DFT results

Co4NiRh (P21/m)
functional: r2SCAN
volume of the unit cell: 135.5 Å³
number of atoms in the cell: 12

ZnPSeS2 (C2/m)
functional: rVV10
volume of the unit cell: 435.7 Å³
number of formula units Z: 4

Ruddlesden–Popper Sr4Ti3O10
functional: HSE06
unit cell volume (34 atoms): 426.8 Å³

AlGeSe (R-3m)
functional: optB86b-vdW
unit cell volume (hexagonal axes, 18 atoms): 441.4 Å³

Y4Sb3Te5 (P-4m2)
functional: r2SCAN+rVV10
volume of the unit cell (Z = 1): 337.9 Å³

Na2ZnSe2 (Ibam)
functional: PBE
volume of the conventional unit cell: 490.3 Å³
number of atoms in the cell: 20

Al8P3As2Sb3 (Pm)
functional: r2SCAN
cell volume V (16 atoms): 387.7 Å³

CuMgPt2O6 (Cmmm)
functional: r2SCAN
cell volume: 216.6 Å³
number of atoms in the cell: 20

Rb2SrCl4 (I4/mmm)
functional: r2SCAN+rVV10
volume of the unit cell: 402.9 Å³
number of formula units Z: 2

Li3CuUO5 (Cm)
functional: r2SCAN
unit cell volume: 204.4 Å³
number of formula units Z: 2
volume per atom: 10.22 Å³

Fe4Pt4Ni (I4/mmm)
functional: PBEsol
unit cell volume: 236.5 Å³
number of formula units Z: 2

Sn3Si5 (P1)
functional: AM05
unit cell volume: 202.7 Å³
number of formula units Z: 1

Ba2Au6SiGe (P4mm)
functional: PBEsol
conventional cell volume: 223.5 Å³
number of atoms in the cell: 10

Li2SnS3 (C2/c)
functional: r2SCAN+rVV10
volume of the conventional unit cell: 862.1 Å³
number of formula units Z: 8

α-Li2O
functional: PBEsol
unit cell volume: 96.00 Å³
number of atoms in the cell: 12
volume per atom: 8.000 Å³

orthorhombic perovskite BaTiO3
functional: rigid-ion Morse (force field)
remark: doubtful
volume of the unit cell: 128.2 Å³
number of atoms in the cell: 10

Cd5S2Se3 (Imm2)
functional: PET-MAD-S 1.6 (machine-learned potential)
unit-cell volume: 547.5 Å³
number of formula units Z: 2

CsAgCrO5 (P21/m)
functional: r2SCAN+U
unit cell volume: 295.5 Å³
number of formula units Z: 2

LaCoSi3 (I4mm)
functional: r2SCAN
unit-cell volume (10 atoms): 167.4 Å³

NaNpI6 (R-3)
functional: r2SCAN+rVV10
unit-cell volume (hexagonal axes): 984.0 Å³
number of formula units Z: 3

CsAlTe2 (C2/c)
functional: AM05
unit-cell volume: 675.5 Å³
number of atoms in the cell: 16

Ni3Pt2B2 (C2/c)
functional: r2SCAN
unit cell volume (28 atoms): 298.8 Å³

CuIn15WSi7O40 (Pm)
functional: r2SCANh
unit cell volume (Z = 1): 917.8 Å³

Sc2As2STe5 (R3m)
functional: rVV10
volume of the conventional unit cell (hexagonal axes): 849.6 Å³
number of formula units Z: 3